Calculated properties

| Crystal | Symmetry | Method | Remark | Result |
|---|---|---|---|---|
| KHg2InO4 | P-1 | DFT-r2SCAN | - | magnetic moment 0.00 μB/formula unit |
| FeHf2NbO8 (iron hafnium niobium oxide) | Cmm2 | DFT-r2SCAN | another spin order may be lower | magnetic moment per formula unit 5.00 μB |
| CrMnB | C2/m | DFT-r2SCAN | - | total magnetic moment per formula unit 0.00 μB |
| La-Pt compound LaPt | Fm-3m | r2SCAN+rVV10 | - | magnetic moment 0.00 μB per formula unit |
| Sc-Zr-Fe compound Sc4ZrFe5 | P4/mmm | vdW-DF-cx+SOC | another spin order may be lower | total spin moment per formula unit 2.16 μB |
| FePt5 | P-62m | DFT-r2SCAN | - | magnetic moment per formula unit 5.41 μB |
| LiLu2Cl6 (lithium lutetium chloride) | C2/m | DFT-r2SCAN | - | magnetic moment 0.00 μB per formula unit |
| InAsS | Pnma | DFT (LDA) | - | magnetic moment 0.00 μB per formula unit |
| CoFeVO4 (cobalt iron vanadium oxide) | Pm | r2SCAN+U | - | total magnetic moment 0.00 μB per formula unit |
| AgBi2S3Cl | P2_1/m | DFT-r2SCAN | - | total magnetic moment 0.00 μB/formula unit |
| Y3GaC | Pm-3m | DFT-r2SCAN | - | magnetic moment 0.00 μB per formula unit |
| antimony selenobromide (SbSeBr) | Pnma | rev-vdW-DF2 | - | magnetic moment 0.00 μB per formula unit |
| Ce2MnCuSi4 (cerium manganese copper silicide) | Amm2 | DFT-PBEsol | another spin order may be lower | total magnetic moment per formula unit 1.25 μB |
| Mg-Ni-Rh compound Mg3NiRh2 | Cmmm | DFT-PBEsol | - | net magnetic moment 0.00 μB/formula unit |
| Y-Co-Ni compound Y3Co2Ni7 | R-3m | DFT-r2SCAN | - | magnetic moment 4.60 μB per formula unit |
| Hf2AlN MAX phase | P63/mmc | DFT-r2SCAN | - | total magnetic moment per formula unit 0.00 μ_B |